chalcopyrite GaInP2 by DFT (r2SCAN) -> formation energy -0.44 eV per atom
α-SrCN2 in #62 by DFT (r2SCAN) -> vibrational free energy (50 K) 96 meV/atom, vibrational free energy (100 K) 94 meV/atom, vibrational free energy (200 K) 82 meV/atom, vibrational free energy (298 K) 63 meV/atom, vibrational free energy (600 K) -27 meV/atom, vibrational free energy (1000 K) -197 meV/atom
Ti3GaN3(001) surface in #129 by DFT (r2SCAN) -> work function 3.94 eV
InAl3N2As2 in Cm by DFT (r2SCAN) -> lattice constant a 13.38 Å, lattice constant b 3.566 Å, lattice constant c 6.350 Å, density 4.613 g/cm³, mean distance to the nearest neighbour 2.126 Å, β of the conventional cell 117.4 °
Mg0.9375Cd0.0625S/AlSb0.25P0.75 heterojunction on Ge(110) by HSE06 with spin–orbit coupling -> hole barrier from the first layer into the second -2.420 eV, computed first layer's gap 4.264 eV, computed second layer's gap 1.540 eV
CuYTe2 in #156, calculated at 300 K by r2SCAN+rVV10 -> median free path (heat carriers) 53 nm, median speed (heat carriers) 1.9 km/s, median lifetime (heat carriers) 25 ps
LaNiSb2 in P4/nmm by r2SCAN+rVV10 -> volume 24.3 Å³ per atom
Ca2PbI6 in P-31m, neutral I vacancy, 27-atom cell, from the pure elements by HSE06+D3(BJ) (remark: doubtful: it includes the strain energy of another functional's geometry) -> formation energy 3.73 eV
TiTe4 in #124 by PBEsol with spin–orbit coupling -> phonon energy below which half of the resistivity at 77 K lies 8.7 meV
CdZnRu4Y6 in #123, (2,2) superlattice by MS1 (remark: doubtful: differences from other cells or methods may come from unequal k-meshes, smearings or other settings) -> density of states within about 0.4 eV of the Fermi level 0.603 states/eV per atom
Mg6AgZn2 in P-3m1 by DFT (r2SCAN) -> states at the Fermi level per eV per atom of its element (Ag 4d) 0.022, states at the Fermi level per eV per atom of its element (Zn 3d) 0.004
Pd6PtAu2 in C2/m by DFT (r2SCAN) -> site moments (Pt) 0.51 μB, site moments (Au) 0.03 μB